DFT results

Task: estimate the DFT (r2SCAN) result for Ba3Zn9Al2 (space group Immm).
Answer: calculated band-gap energy 0.0 eV

Q: What does DFT (r2SCAN) give for SnRh$_3$Mg$_2$ (space group Cmmm, No. 65)?
A: The electron occupation of the 4d subshell per rhodium atom is 8.7, the centre of gravity of the occupied Rh 4d states with respect to the Fermi energy is -2.25 eV, the electron occupation of the 5s subshell per tin atom is 1.3, the centre of gravity of the occupied Sn 5s states with respect to the Fermi energy is -8.56 eV, the electron occupation of the 5p subshell per tin atom is 2.8 and the centre of gravity of the occupied Sn 5p states with respect to the Fermi energy is -4.12 eV.